{"compound": "HS", "space_group": "P63mc", "method": "r²SCAN+rVV10", "unit cell volume [Å³]": 52.85, "number of atoms in the cell": 4}
{"compound": "MoAg", "space_group": "Amm2", "method": "DFT (r2SCAN)", "unit cell volume (Z = 8) [Å³]": 266.3}
{"compound": "Ga₄Sb₃As", "space_group": "I-42m, tetragonal", "method": "r²SCAN+rVV10", "unit cell volume [Å³]": 429.6, "number of formula units Z": 2}
{"compound": "Ba₈IrIn₂", "space_group": "C2/m, monoclinic", "method": "DFT (r2SCAN)", "unit cell volume [Å³]": 941.6, "number of formula units Z": 2}
{"compound": "Ti₅Nb₃N₁₀", "space_group": "Amm2, orthorhombic", "method": "DFT (r2SCAN)", "volume of the conventional unit cell (Z = 2) [Å³]": 380.9, "volume per atom [Å³]": 10.58}
{"compound": "CoSn₂", "space_group": "I4/mcm, tetragonal", "method": "DFT (r2SCAN)", "volume of the unit cell [Å³]": 216.2, "number of atoms in the cell": 12, "volume per atom [Å³]": 18.01}
{"compound": "MgCd₂S₂Se", "space_group": "P3m1, trigonal", "method": "DFT-LDA", "unit cell volume [Å³]": 148.5, "number of formula units Z": 1}
{"compound": "NbCr5Mo6", "space_group": "Immm", "method": "DFT (PBEsol)", "volume of the conventional unit cell [Å³]": 331.3, "number of formula units Z": 2, "volume per atom [Å³]": 13.81}
{"compound": "Al₅As₂Sb₃", "space_group": "I-4m2, tetragonal", "method": "PBE+D3(BJ)", "cell volume V [Å³]": 531.7, "number of formula units Z": 2}
{"compound": "TlLa₂IO₈", "space_group": "C2/m, monoclinic", "method": "DFT (r2SCAN)", "unit-cell volume (24 atoms) [Å³]": 365.0}
{"compound": "Ag₂GeTeSe₂", "space_group": "Cmc2₁, orthorhombic", "method": "DFT (r2SCAN)", "volume of the conventional unit cell (Z = 4) [Å³]": 663.4, "volume per atom [Å³]": 27.64}
{"compound": "In₆CS", "space_group": "P-6m2, hexagonal", "method": "MACE-MPA-0 (machine-learned potential)", "unit-cell volume [Å³]": 219.6, "number of atoms in the cell": 8}